[AMSET without the carriers' screening of phonons (r²SCAN's bands fitted to HSE06's, with spin-orbit coupling)] Hg₃BeTe₄ in P-43m, No. 215: μh (AMSET, 600 K) = 21 cm²/Vs, p-type PF_max (AMSET, 600 K) = 13.2 μW/(cm K²), AMSET thermopower at 600 K for 10¹⁹ cm⁻³ hole doping = 391 μV/K, figure of merit zT at 600 K and optimal hole doping, using an assumed value of κl = 0.56, second-best-axis μp at 600 K computed with AMSET = 21 cm²/Vs, hole POP scattering rate at 600 K (undoped crystal) = 126.8 per ps
[AMSET without the carriers' screening of phonons (r²SCAN's bands fitted to HSE06's, with spin-orbit coupling)] ZnSc₂S₄ in Fd-3m, No. 227: μh (AMSET, 600 K) = 9 cm²/Vs, p-type PF_max (AMSET, 600 K) = 10.9 μW/(cm K²), AMSET thermopower at 600 K for 10¹⁹ cm⁻³ hole doping = 424 μV/K, figure of merit zT at 600 K and optimal hole doping, using an assumed value of κl = 0.42, second-best-axis μp at 600 K computed with AMSET = 9 cm²/Vs, hole POP scattering rate at 600 K (undoped crystal) = 206.4 per ps
[AMSET, without screening, in r²SCAN with spin-orbit coupling] ZnInAsTe in R3m, No. 160, temperature: 600, carriers: holes, doping: 19: μh (AMSET, 600 K) = 56 cm²/Vs, AMSET thermopower at 600 K for 10¹⁹ cm⁻³ hole doping = 360 μV/K, p-type PF_max (AMSET, 600 K) = 20.4 μW/(cm K²)
[AMSET without the carriers' screening of phonons (r²SCAN's bands fitted to HSE06's, with spin-orbit coupling)] BaSrMgP2 in Cmc21: μh (AMSET, 600 K) = 6 cm²/Vs, p-type PF_max (AMSET, 600 K) = 4.9 μW/(cm K²), AMSET thermopower at 600 K for 10¹⁹ cm⁻³ hole doping = 402 μV/K, figure of merit zT at 600 K and optimal hole doping, using an assumed value of κl = 0.23, second-best-axis μp at 600 K computed with AMSET = 3 cm²/Vs, hole POP scattering rate at 600 K (undoped crystal) = 258.1 per ps
[AMSET without the carriers' screening of phonons (r²SCAN's bands fitted to HSE06's, with spin-orbit coupling)] Na₂PdO₂ in Immm, No. 71: μh (AMSET, 600 K) = 1 cm²/Vs, p-type PF_max (AMSET, 600 K) = 5.8 μW/(cm K²), AMSET thermopower at 600 K for 10¹⁹ cm⁻³ hole doping = 594 μV/K, figure of merit zT at 600 K and optimal hole doping, using an assumed value of κl = 0.30, second-best-axis μp at 600 K computed with AMSET = 1 cm²/Vs, hole POP scattering rate at 600 K (undoped crystal) = 579.6 per ps
[AMSET without the carriers' screening of phonons (r²SCAN's bands fitted to HSE06's, with spin-orbit coupling)] PbSnS₂ in P2₁/m, No. 11, temperature: 600, bands: hse06, carriers: holes, doping: 19: μh (AMSET, 600 K) = 18 cm²/Vs, second-best-axis μp at 600 K computed with AMSET = 18 cm²/Vs, POP share of the total hole scattering rate at 600 K (pure crystal) = 88 %, hole POP scattering rate at 600 K (undoped crystal) = 152.4 per ps, hole drift mobility μ computed using AMSET at a carrier density of 10¹⁹ cm⁻³ and 600 K = 17 cm²/Vs, AMSET-predicted p-type electrical conductivity at a carrier density of 10¹⁹ cm⁻³ and T = 600 K = 27 S/cm
[AMSET without the carriers' screening of phonons (r²SCAN's bands fitted to HSE06's, with spin-orbit coupling)] Al₂Te₃ in Cc, No. 9: μh (AMSET, 600 K) = 10 cm²/Vs, p-type PF_max (AMSET, 600 K) = 5.0 μW/(cm K²), AMSET thermopower at 600 K for 10¹⁹ cm⁻³ hole doping = 401 μV/K, figure of merit zT at 600 K and optimal hole doping, using an assumed value of κl = 0.26, second-best-axis μp at 600 K computed with AMSET = 6 cm²/Vs, hole POP scattering rate at 600 K (undoped crystal) = 168.7 per ps